Simulation summary

With Boltzmann equation in r2SCAN, with Mg's mass set to 65.4, we obtain for Mg2SrSb2 (space group P-3m1, no. 164) (temperature: 300, mass of: Mg, mass: 65.4) a wave-like tunneling fraction of the lattice thermal conductivity at 300 K from the Boltzmann transport equation in r2SCAN with the mass of one element altered of 1.48 %, a four-phonon scattering fraction for heat-carrying modes at 300 K from the Boltzmann transport equation with r2SCAN and an altered atomic mass for one element of 7.5 %, a phonon MFP at 50% κL accumulation at 300 K from the r2SCAN BTE with the atomic mass of one element modified of 23.8 nm, a κL along a at 300 K (BTE, r2SCAN, one element's mass modified) of 4.51 W/m·K, a r2SCAN lattice thermal conductivity κ_lat in the b direction at 300 K from the Boltzmann transport equation with one element's mass altered of 4.51 W/m·K and a κph ∥ c (300 K, phonon BTE, DFT-r2SCAN, modified mass for one element) of 3.78 W/m·K. Calculations on Fe8Ir (space group I4/mmm) with N12 yield a net magnetization of 2.25 μ_B/atom. Calculations on BiBa7Sb2O2 (space group I4/mmm, no. 139) with r2SCAN+rVV10 yield a N(EF) including spin-orbit coupling of 0.38 per eV per atom. With r2SCAN meta-GGA, we obtain for Pt5NiSc4 (space group C2/m, no. 12) a bulk modulus of 149 GPa. Calculations on Mg2NiSbO6 (space group P21/m) with r2SCAN+U yield a mean Bader atomic volume of magnesium of 4.9 Å³, a mean Bader atomic volume of nickel of 7.8 Å³, a mean Bader atomic volume of antimony of 8.7 Å³ and a mean Bader atomic volume of oxygen of 12.4 Å³. With r2SCAN+rVV10, we obtain for a CaF2(110) [Fm-3m]/Ca3WO6(001) [P2_1/c] junction a work of separation (WoS) of 1.03 J m-2, a closest atomic contact across the interface of 2.21 Å and an interface dipole Δ of -0.21 eV. With r2SCAN meta-GGA, we obtain for a sheet of Nb2PtS6 (remark: doubtful) a workfunction of 5.71 eV. With r2SCAN+U+rVV10, we obtain for MnRb2I2Cl4 (space group I4/mmm, no. 139) a Mn-site μ_spin magnitude (incl. SOC) of 3.62 μB, an I-site μ_spin magnitude (incl. SOC) of 0.23 μB and a net spin moment μS from a spin-orbit calculation of 3.07 μB per formula unit. With r2SCAN with HSE06 band edges, we obtain for beryllium on the boron site in CaSr2BN3 (space group P4/mmm, no. 123) (in the growth limit that most favours this defect) a defect formation energy at mid-gap of -0.03 eV. Calculations on Li3Tb2SbS6 (space group C2/m) with HSE06 hybrid DFT (remark: 4f levels left out) yield a theoretical minimum direct band gap of 2.97 eV, a theoretical energy gap including spin-orbit interaction of 2.56 eV and a theoretical direct gap Eg,dir with spin-orbit coupling included of 2.96 eV. Calculations on GaAuNi2 (space group P4/mmm, no. 123) (biaxially strained by -1.2% in the (001) plane) with HSE12s yield a V/N of 12.8 Å³/atom. With r2SCAN meta-GGA, we obtain for NpAg2Tl2S4 (space group C2/m, no. 12) a conduction-band density-of-states effective mass of 5.4 m_e, a conduction-band effective DOS at 300 K of 3.2e+20 cm⁻³, an energy separation to the next conduction band of the same spin of 0.00 eV, an energy separation to the opposite-spin conduction band minimum of 0.68 eV, a hole effective mass mp* of 1.2 m_e and a hole DOS effective mass of 1.1 m_e.